Calculated properties

coloradoite (HgTe) was studied in r²SCAN+rVV10, where its conventional cell volume (8 atoms) equals 277.9 Å³.
Ca2Au4InAl3 (#115) was studied in r²SCAN, where its cell volume equals 210.0 Å³ and its number of formula units Z equals 1.
Mg2Si2PSb2As (#5) was studied in HSE, where its conventional cell volume equals 411.0 Å³ and its number of formula units Z equals 2.
Within r²SCAN, SrTl2In2 (I4/mmm) is found to have a volume of the unit cell of 308.3 Å³, a number of atoms in the cell of 10 and a volume per atom of 30.83 Å³.
Within MACE-MPA-0 (machine-learned potential), Sr2HfZrO6 (#225) is found to have a cell volume V of 579.4 Å³ and a number of atoms in the cell of 40.
Zr3SiO8 (#38) was studied in MACE-MPA-0+D3(BJ) (machine-learned potential), where its volume of the unit cell equals 264.2 Å³, its number of atoms in the cell equals 24 and its volume per atom equals 11.01 Å³.
Within r²SCANh, Cd2Zn2TeSe3 (C2) is found to have a cell volume of 431.0 Å³, a number of formula units Z of 2 and a volume per atom of 26.94 Å³.
Within r²SCAN+U, LiMnGaF7 (#5) is found to have a cell volume V of 439.2 Å³, a number of formula units Z of 4 and a volume per atom of 10.98 Å³.
Within PET-OMat-S (machine-learned potential), TiPdGe (#216) is found to have a volume of the unit cell of 211.6 Å³ and a number of atoms in the cell of 12.
Within optB88-vdW, Hf3S4Se2 (#164) is found to have a unit cell volume (9 atoms) of 209.9 Å³.
Within GGA-PBEsol, LaLuO3 (#187) is found to have a unit cell volume (Z = 1) of 98.20 Å³.
Within r²SCAN+D3(BJ), NbSnS2Se2 (P-6m2) is found to have a volume of the conventional unit cell of 132.6 Å³ and a number of formula units Z of 1.
Within GGA-PBE, CuPt-ordered Ga2PAs is found to have a cell volume (hexagonal axes) of 271.3 Å³ and a number of atoms in the cell of 12.
Within PET-OMAD-S (machine-learned potential), Ta2SiGe3 (Cm) is found to have a cell volume of 186.4 Å³, a number of formula units Z of 2 and a volume per atom of 15.54 Å³.
Ba2Co2ClF7 (P21/m) was studied in r²SCAN+U, where its unit cell volume (Z = 2) equals 381.4 Å³ and its volume per atom equals 15.89 Å³.
MgRu2B2 (#127) was studied in r²SCAN, where its unit cell volume equals 105.8 Å³ and its number of formula units Z equals 2.
Within GGA-PBEsol, Nb7Ge (#200) is found to have a volume of the conventional unit cell of 138.1 Å³ and a number of formula units Z of 1.
Hf3Ge3N4O6 (#38) was studied in GGA-PBEsol, where its unit cell volume equals 400.0 Å³, its number of formula units Z equals 2 and its volume per atom equals 12.50 Å³.
NaAgMnTe2 (#156) was studied in r²SCAN, where its cell volume V (Z = 1) equals 138.2 Å³.
Pd3AgSn4 (#194) was studied in r²SCAN, where its cell volume V equals 332.8 Å³, its number of atoms in the cell equals 16 and its volume per atom equals 20.80 Å³.
Within EAM (force field), Fe7Pt (#65) is found to have a cell volume V (Z = 2) of 184.7 Å³.
C7H5BF2O3 (#14) was studied in r²SCAN+rVV10, where its unit cell volume equals 702.0 Å³, its number of formula units Z equals 4 and its volume per atom equals 9.750 Å³.
Within PET-OMat-S (machine-learned potential), Cu2FeSnSe4 (#121) (remark: not the ground state) is found to have a unit cell volume of 376.3 Å³ and a number of atoms in the cell of 16.
CuSbPCl (#156) was studied in PET-MAD-S 1.6+D3(BJ) (machine-learned potential), where its conventional cell volume (4 atoms) equals 83.34 Å³.